DFT results

[r2SCAN] rhombohedral iron gallium nitride (Fe3GaN) (R-3m): cell volume V (hexagonal axes) = 167.1 Å³, number of formula units Z = 3
[PBEsol] orthorhombic strontium niobium sulfide (Sr2Nb2S7) (Cmc21): unit cell volume (44 atoms) = 1002 Å³
[r2SCAN+rVV10] trigonal Y2ONF (P-3m1): volume of the conventional unit cell = 138.1 Å³, number of formula units Z = 2
[r2SCAN] monoclinic CaMg(PO4)F (C2/c): unit cell volume (32 atoms) = 362.2 Å³
[r2SCAN+rVV10] tetragonal silver mercury aluminum sulfide (AgHg2AlS4) (I-42m): unit cell volume = 371.0 Å³, number of formula units Z = 2, volume per atom = 23.19 Å³
[MACE-MPA-0+D3(BJ) (machine-learned potential)] hexagonal silver monochloride (AgCl) (P63/mmc): unit-cell volume = 100.6 Å³, number of atoms in the cell = 4
[PBE] monoclinic niobium(IV) oxychloride (NbOCl2) (C2): unit-cell volume (Z = 4) = 389.4 Å³
[MACE-MPA-0 (machine-learned potential)] tetragonal SiHfCN (P4/mmm): conventional cell volume = 44.01 Å³, number of formula units Z = 1
[r2SCAN+rVV10] tetragonal barium copper silicide (BaCu3Si) (P4/nmm): cell volume (Z = 2) = 186.7 Å³
[HSE06] trigonal strontium aluminum lead hydride (SrAlPbH) (P3m1): unit-cell volume (Z = 1) = 91.92 Å³
[r2SCAN] monoclinic potassium azide (KN3) (C2/m): volume of the conventional unit cell = 133.6 Å³, number of atoms in the cell = 8
[MS0] cubic hafnium metal (Hf) (Im-3m): cell volume = 42.41 Å³, number of atoms in the cell = 2
[r2SCAN] orthorhombic In4AsP3 (Amm2): volume of the conventional unit cell = 422.6 Å³, number of formula units Z = 2
[MACE-MPA-0 (machine-learned potential)] trigonal ScGeIO6 (P312): cell volume = 123.9 Å³, number of atoms in the cell = 9
[r2SCAN+U] CsMnPO4 (R-3): volume of the conventional unit cell (hexagonal axes, 42 atoms) = 690.5 Å³, volume per atom = 16.44 Å³
[r2SCAN+rVV10] tetragonal Ti6Re2Os3Hg5 intermetallic (P-4m2): cell volume (16 atoms) = 283.0 Å³
[r2SCAN] half-Heusler ZrIrAs (F-43m): unit cell volume = 229.4 Å³, number of formula units Z = 4, volume per atom = 19.12 Å³
[HSE06+D3(BJ)] C6At6 (P21/c): unit cell volume (Z = 2) = 604.7 Å³
[r2SCAN] monoclinic gadolinium orthosilicate: unit cell volume = 414.4 Å³, number of formula units Z = 4
[LDA] rhombohedral In3GaTe2Se2 (R3m): unit cell volume (hexagonal axes, 24 atoms) = 717.2 Å³
[PBEsol] Ba3SrNi2P2O12 (P-4m2): unit-cell volume = 234.0 Å³, number of formula units Z = 1, volume per atom = 11.70 Å³
[MACE-MPA-0 (machine-learned potential)] tetragonal Ni2Pd2GeSi (P4/mmm): volume of the unit cell = 176.7 Å³, number of formula units Z = 2, volume per atom = 14.73 Å³
[r2SCAN+rVV10] hexagonal zirconium palladium antimonide (ZrPd2Sb) (P63/mmc): unit-cell volume (Z = 2) = 147.8 Å³
[PBEsol] tetragonal SrAgAl3Ga3 intermetallic (P4mm): volume of the unit cell (8 atoms) = 159.9 Å³
[PBEsol] monoclinic MgZn2Cd3SeSTe4 (Cm): unit cell volume (24 atoms) = 697.8 Å³, volume per atom = 29.08 Å³
[r2SCAN+D3(BJ)] tetragonal zinc monoselenide (ZnSe) (P4/nmm): unit cell volume = 88.48 Å³, number of atoms in the cell = 4, volume per atom = 22.12 Å³
[PET-MAD-S 1.6 (machine-learned potential)] tetragonal Al2AsP (P-4m2): conventional cell volume (4 atoms) = 86.81 Å³
[PET-OMat-S+D3(BJ) (machine-learned potential)] trigonal Ga4Se3S (P3m1): unit cell volume (8 atoms) = 189.9 Å³
[HSE06] tetragonal SnSiGe2 (P-4m2): unit-cell volume = 99.21 Å³, number of formula units Z = 1
[HSE06] HfCu4Pt (F-43m): unit cell volume (24 atoms) = 323.7 Å³
[PBE] orthorhombic Ga2Al2PN3 (Fmm2): volume of the conventional unit cell (32 atoms) = 422.8 Å³
[PBE] monoclinic lanthanum yttrium ruthenium antimonide (LaYRu4Sb4) (C2/m): conventional cell volume (Z = 2) = 435.8 Å³, volume per atom = 21.79 Å³